DFT results

compound & space group & system & theory & remark & result \\
\hline
O$_8$RuSr$_4$Ti & Cmmm & - & PBEsol+U & - & strongest infrared line 371 cm-1; strongest infrared line's intensity 3046 km/mol; total infrared intensity 17795 km/mol; highest polar longitudinal frequency 747 cm-1 \\
La$_5$RhZn$_2$ & Pbam & - & r2SCAN & - & plasma frequency 2.08 eV; rms Fermi velocity 2.15 ×10⁵ m/s; resistivity times mean free path 26.0 ×10⁻¹⁶ Ω m²; lowest plasma frequency 1.65 eV; highest plasma frequency 2.60 eV; resistivity times mean free path along best axis 16.6 ×10⁻¹⁶ Ω m² \\
BiFO$_2$Zn & P4mm & - & r²SCAN+D4 & - & bulk modulus 74 GPa \\
MAX-phase CGaTa$_2$ & - & - & r2SCAN & - & states at the Fermi level 0.38 per eV per atom \\
BeNiSi(010) surface & Pnma & treated as non-magnetic & PBEsol & - & work function 4.78 eV \\
Pt2ZrO6 & P-31m & - & r2SCAN & - & hole mass (in the ab plane) 4.4 m_e; hole mass (along c) 2.7 m_e \\
CPtV$_3$ & Pm$\bar{3}$m & - & r2SCAN & - & volume 12.4 Å³ per atom \\
AlHg$_2$LiS$_4$ & I$\bar{4}$ & - & r2SCAN & - & electron mass (in the ab plane) 0.25 m_e; electron mass (along c) 0.31 m_e \\
Ca$_2$Co & C2/m & - & r²SCAN+rVV10 & - & elastic constant (C44) 17.1 GPa; elastic constant (C55) 15.1 GPa; elastic constant (C66) 6.6 GPa; elastic constant (C15) 0.9 GPa; elastic constant (C25) -5.7 GPa; elastic constant (C35) -4.7 GPa \\
Al$_2$As$_4$Ba$_2$Mg(001) surface & C2/m & Ba-terminated, with As beneath, from the bulk band edges & r²SCAN+rVV10 & The ionisation energy lies outside the usual range, so it may be wrong & surface electron affinity 0.87 eV \\
La$_2$NbO$_8$Ta & P2 & +2.25% [100]/[010] shear strain & PBEsol & - & electron effective mass 2.32 electron masses \\
F$_2$H$_3$K$_5$ & C2/m & - & r²SCAN shifted to the HSE06 gap & - & onset of direct absorption at 1 per μm 5.22 eV; computed onset above band gap 0.20 eV; onset of direct absorption at 10 per μm 5.37 eV; direct absorption at 589 nm 0.00 per μm; efficiency of an ideal solar cell 0.5 μm thick by direct absorption 0.0 % \\
LaNaO$_{12}$P$_4$ & P2$_1$/c & - & r2SCAN & - & shear modulus 31.2 GPa; Young's modulus 76.5 GPa; Poisson ratio 0.23; density 3.28 g/cm³; hydrostatic bulk modulus 46.1 GPa; universal anisotropy index 0.27 \\
amorphous ZrSiO4 & - & interstitial B, mean over sites & r2SCAN & the same calculation in HSE06 failed its lab check; a learned potential made the glass & transition level above valence band (+3/+2) 3.27 eV; transition level above valence band (+2/+1) 2.95 eV; transition level above valence band (+3/+1) 3.11 eV \\
BeCN2 & R-3m & - & r2SCAN & - & density 1.58 g/cm³; energy above competing phases 370 meV/atom; cohesive energy 5.47 eV/atom \\
As$_3$Ba$_2$Pt & Fmmm & - & r²SCAN+rVV10 & - & absorption of a small sphere in water (400 to 700 nm) 14 μm²/μm³; absorption of a small sphere in water (700 to 1350 nm) 5.7 μm²/μm³ \\
Ba$_7$N$_2$Sn$_3$ & Cmmm & - & r2SCAN & - & resistivity times mean free path along worst axis 547 ×10⁻¹⁶ Ω m² \\
gugiaite (BeCa$_2$O$_7$Si$_2$) & - & - & r2SCAN & signs depend on the cell's orientation & electrons' part of the Pockels coefficient (r41) 0.05 pm/V; electrons' part of the Pockels coefficient (r63) 0.05 pm/V \\
HfTaTi2Se8 & Cm & neutral H interstitial, 36-atom cell, from the pure elements & optB88-vdW & doubtful: it includes the strain energy of another functional's geometry & formation energy 1.03 eV \\
BaIn$_2$Pd$_3$ & Cmcm & - & r2SCAN & - & resistivity times mean free path along worst axis 37.0 ×10⁻¹⁶ Ω m² \\
Ag$_5$MgO$_6$Sb & P$\bar{3}$1c & T = 600 K & r2SCAN & - & lattice thermal conductivity (a) 1.1 W/(m K); lattice thermal conductivity (b) 1.1 W/(m K); lattice thermal conductivity (c) 1.8 W/(m K) \\
AlCr$_2$V$_6$ & C2/m & - & r2SCAN & - & largest spin moment within a sphere 1.66 μB \\
PSbSnSr$_2$ & P2$_1$/m & electrons & r²SCAN+SOC & The undoped crystal's own electrons and holes change the coefficient by 10 μV/K or more up to 10¹⁸ per cm³ at 900 K, and the second set's often at heavier doping and lower temperature too. Those values hang on the gap, and on giving electrons and holes the same relaxation time. r2SCAN usually makes a gap too narrow. HSE06 gives these bands a gap of 0.83 eV & Seebeck coefficient at 600 K (doping 1e+18 per cm³) -429 μV/K; Seebeck coefficient at 600 K (doping 1e+19 per cm³) -242 μV/K; Seebeck coefficient at 600 K (doping 1e+20 per cm³) -104 μV/K; Seebeck coefficient at 600 K (doping 1e+21 per cm³) -78 μV/K \\
Al$_2$Ca$_5$ & Ibam & - & r2SCAN & - & bulk modulus 29 GPa \\